A neutral Na-on-Cd antisite in Na2CdBr4 (Cmmm) (28-atom cell) was studied in HSE06 (remark: doubtful: the run may have ended in a false, metastable or unconverged electronic or spin state), where its calculated largest spacing between adjacent energy levels near the Fermi level equals 4.330 eV. Within PBEsol, V_Cd (q = 0) (site 5 of 5) in Cd₅Mg₂STe₆ (Cm) (supercell of 28 atoms) is found to have a calculated largest spacing between adjacent energy levels near the Fermi level of 0.913 eV and a calculated highest occupied to lowest unoccupied eigenvalue gap of 0.000 eV. beta-Al2TiO5 (Cmcm) was studied in GW (G0W0 from r²SCAN), where its calculated largest spacing between adjacent energy levels near the Fermi level equals 5.670 eV and its calculated highest occupied to lowest unoccupied eigenvalue gap equals 5.670 eV. Within r²SCAN+D3(BJ), V_Ga (q = 0) (site 1 of 3) in As₃Ga₅N₂ (C2) (supercell of 30 atoms) is found to have a calculated largest spacing between adjacent energy levels near the Fermi level of 0.789 eV and a calculated highest occupied to lowest unoccupied eigenvalue gap of 0.000 eV. GeMgO₆Sn₂ (R3) was studied in HSE06, where its calculated largest spacing between adjacent energy levels near the Fermi level equals 3.071 eV and its calculated highest occupied to lowest unoccupied eigenvalue gap equals 3.071 eV. Within optB88-vdW, V_Sr (q = 0) (10-fold site) in AsBiSr₂Zn (Cmc2₁) (supercell of 30 atoms) is found to have a calculated largest spacing between adjacent energy levels near the Fermi level of 0.221 eV and a calculated highest occupied to lowest unoccupied eigenvalue gap of 0.000 eV. Ca_Y (site 1 of 2) in yttrium sesquitelluride (Fddd) (site fraction 1/16) was studied in HSE06, where its calculated largest spacing between adjacent energy levels near the Fermi level equals 1.227 eV and its calculated highest occupied to lowest unoccupied eigenvalue gap equals 0.000 eV. Within HSE06, Au_Hg in Cd₂HgMg₃S₆ (P3m1) (site fraction 1/4) (remark: doubtful) is found to have a calculated largest spacing between adjacent energy levels near the Fermi level of 1.553 eV, a net spin magnetic moment per cell of 0.000 μ_B and a largest local magnetic moment (spin contribution) of 0.000 μ_B. A vanadium-on-Al substitution in Rh2O3(II)-type aluminium oxide (dopant: V, 6.25%) was studied in SCAN (remark: doubtful), where its calculated largest spacing between adjacent energy levels near the Fermi level equals 2.177 eV. Experiment gives undoped Al2O3 (hR10, R-3c) a band gap of 8.7 eV (ceramic, >99% purity). Within HSE06, Ga3AlNP3 (P3m1) is found to have a calculated largest spacing between adjacent energy levels near the Fermi level of 0.377 eV and a calculated highest occupied to lowest unoccupied eigenvalue gap of 0.377 eV. Within r²SCAN, AlAs₇Ga₆ (Imm2) is found to have a calculated largest spacing between adjacent energy levels near the Fermi level of 1.157 eV and a calculated highest occupied to lowest unoccupied eigenvalue gap of 1.157 eV. Within r²SCAN50, Ba₂H₂S (P3̄m1) is found to have a calculated largest spacing between adjacent energy levels near the Fermi level of 5.391 eV and a calculated highest occupied to lowest unoccupied eigenvalue gap of 5.391 eV. Te_Zn (site 2 of 3) in 6H-zinc(II) sulfide (site fraction 1/24) was studied in PBEsol, where its calculated largest spacing between adjacent energy levels near the Fermi level equals 0.681 eV and its calculated highest occupied to lowest unoccupied eigenvalue gap equals 0.681 eV. Experimentally, undoped ZnS (6H, P63mc) has a band gap of 3.84 eV. Within HSE06, Zr_In (next to 2 S and 2 Se) in AgIn₅S₄Se₄ (P4̄2m) (site fraction 1/10) (remark: doubtful: a missing or small moment may come from starting with too little spin, or none) is found to have a calculated largest spacing between adjacent energy levels near the Fermi level of 1.083 eV. AlIn₃O₈Zn₂ (R3̄m) was studied in HSE06, where its calculated largest spacing between adjacent energy levels near the Fermi level equals 3.348 eV and its calculated highest occupied to lowest unoccupied eigenvalue gap equals 3.348 eV. Within HSE06, Re substituting for Hf in HfSiO4 (I41/amd) (1 in 8) (remark: doubtful) is found to have a calculated largest spacing between adjacent energy levels near the Fermi level of 2.288 eV. In the lab, undoped HfSiO4 (amorphous) shows a band gap of 6.0 eV. Al_Zn (q = 0) in Al₃InO₈Zn₂ (R3̄m) (supercell of 28 atoms) was studied in LDA, where its calculated largest spacing between adjacent energy levels near the Fermi level equals 2.702 eV and its calculated highest occupied to lowest unoccupied eigenvalue gap equals 0.000 eV. A neutral H interstitial in zircon-type ScAsO4 (I41/amd) (36-atom cell) was studied in HSE06, where its calculated largest spacing between adjacent energy levels near the Fermi level equals 2.345 eV, its calculated highest occupied to lowest unoccupied eigenvalue gap equals 2.098 eV, its net spin magnetic moment per cell equals 1 μ_B and its largest local magnetic moment (spin contribution) equals 0.254 μ_B. P substituting for O (site 2 of 4) in CaTe3O8 (C2/c) (1 in 16) was studied in r²SCAN+D3(BJ)-ATM, where its calculated largest spacing between adjacent energy levels near the Fermi level equals 0.810 eV and its calculated highest occupied to lowest unoccupied eigenvalue gap equals 0.810 eV. Within HISS, CdHg₃S₆Zn₂ (P3m1) is found to have a calculated largest spacing between adjacent energy levels near the Fermi level of 1.621 eV and a calculated highest occupied to lowest unoccupied eigenvalue gap of 1.621 eV. Within HSE06, MgPb3Sn2Te6 (P-1) is found to have a calculated largest spacing between adjacent energy levels near the Fermi level of 0.904 eV and a calculated highest occupied to lowest unoccupied eigenvalue gap of 0.904 eV.